Computed values

Task: estimate the PBEsol result for rhombohedral Bi.
Answer: unit cell volume (hexagonal axes, 6 atoms) 206.7 Å³

Q: What does r²SCAN+rVV10 give for HoZnAsO (space group #166)?
A: The unit cell volume (hexagonal axes) is 406.8 Å³ and the number of atoms in the cell is 24.

Q: What does SCAN give for cubic PbHfO3 (space group #221)?
A: The unit cell volume is 69.20 Å³, the number of atoms in the cell is 5 and the volume per atom is 13.84 Å³.

Task: estimate the PET-OMat-S (machine-learned potential) result for Ni4Co8Pd3Pt (space group #156).
Answer: unit cell volume (16 atoms) 194.8 Å³ and volume per atom 12.18 Å³

Task: estimate the PET-OMAD-S (machine-learned potential) result for Ga4Sb3P (space group P-43m).
Answer: unit cell volume (8 atoms) 209.3 Å³

Task: estimate the PET-OMat-S (machine-learned potential) result for NaTlSe2 (space group #160).
Answer: unit cell volume (hexagonal axes) 322.4 Å³ and number of atoms in the cell 12

Task: estimate the r²SCAN result for Li6AsS5I (space group Cc).
Answer: unit cell volume 1074 Å³, number of formula units Z 4 and volume per atom 20.65 Å³

Q: What does HSE06 give for ScRhZnCd3 (space group #160)?
A: The unit cell volume (hexagonal axes, 18 atoms) is 328.6 Å³.

Task: estimate the PBEsol result for Ba3B6Ge2O16 (space group #2).
Answer: unit cell volume (27 atoms) 320.1 Å³

Task: estimate the r²SCAN result for SrCu (space group #139).
Answer: unit cell volume 523.0 Å³ and number of atoms in the cell 16

Task: estimate the r²SCAN result for MgGa2Al (space group #123).
Answer: unit cell volume (Z = 1) 69.76 Å³

Task: estimate the r²SCAN result for BaPdCu2Ga4 (space group #166).
Answer: unit cell volume (hexagonal axes) 454.8 Å³ and number of atoms in the cell 24

Task: estimate the EAM (force field) result for WNi3 (space group #223).
Answer: unit cell volume 99.35 Å³ and number of atoms in the cell 8

Task: estimate the EAM (force field) result for Fe3PdPt3Ni5 (space group Pmmm) (remark: doubtful: it relaxed to a cell whose proportions differ from the given one's by over 8%).
Answer: unit cell volume (12 atoms) 145.4 Å³

Q: What does r²SCAN+rVV10 give for InB3N2As2 (space group #25)?
A: The unit cell volume (8 atoms) is 121.0 Å³.

Task: estimate the r²SCAN+rVV10 result for RhSeCl (space group P-3m1).
Answer: unit cell volume (Z = 2) 122.2 Å³

Q: What does PBE give for KNaO (space group #216)?
A: The unit cell volume is 227.4 Å³ and the number of atoms in the cell is 12.

Q: What does PBE give for Na3AlH4I2 (space group Cmc21)?
A: The unit cell volume (Z = 4) is 1280 Å³.

Task: estimate the r²SCAN result for TcPt3B (space group #156).
Answer: unit cell volume 67.40 Å³ and number of atoms in the cell 5

Task: estimate the PBEsol result for AlHg (space group #187).
Answer: unit cell volume 40.12 Å³ and number of formula units Z 1

Task: estimate the PBEsol result for Au2InBi2 (space group #11).
Answer: unit cell volume 256.6 Å³ and number of formula units Z 2

Task: estimate the HSE06 result for Y4Ni8AlGaGe6 (space group I-42m).
Answer: unit cell volume 630.4 Å³ and number of atoms in the cell 40

Task: estimate the PBEsol result for rock-salt ScN (space group Fm-3m).
Answer: unit cell volume 89.04 Å³ and number of atoms in the cell 8

Task: estimate the r²SCAN result for Mg(BrO3)2 (space group #14).
Answer: unit cell volume 287.3 Å³ and number of atoms in the cell 18

Q: What does r²SCAN give for Sc2Mg2CuAu2Zn (space group P-4m2)?
A: The unit cell volume is 140.4 Å³ and the number of atoms in the cell is 8.

Q: What does PBEsol give for TaMn2 Laves phase?
A: The unit cell volume is 152.5 Å³ and the number of atoms in the cell is 12.

Task: estimate the PBE result for ZnSc2S4 thiospinel.
Answer: unit cell volume (56 atoms) 1171 Å³

Q: What does PBE give for CsSrI3 (space group #63)?
A: The unit cell volume (20 atoms) is 1004 Å³.

Q: What does r²SCAN give for Fr2MnFe(CN)6 (space group #225)?
A: The unit cell volume is 1161 Å³ and the number of atoms in the cell is 64.

Task: estimate the r²SCAN+U result for PdV2O6 (space group #136).
Answer: unit cell volume (Z = 2) 181.6 Å³

Task: estimate the optB88-vdW result for Hf2ZrS5Se (space group Cm).
Answer: unit cell volume 408.7 Å³, number of atoms in the cell 18 and volume per atom 22.71 Å³

Task: estimate the r²SCAN+U result for double perovskite Sr2NiUO6.
Answer: unit cell volume 272.4 Å³ and number of atoms in the cell 20